{"formula": "Ga3Pt2Ca2Ge", "sg": "Cm, monoclinic", "xc": "DFT (r2SCAN)", "G [GPa]": 41.4, "elastic modulus (E) [GPa]": 105, "Poisson's coefficient ν": 0.27, "ρ [g/cm^3]": 8.28, "inverse volume compressibility [GPa]": 69.6, "universal elastic anisotropy index": 1.1}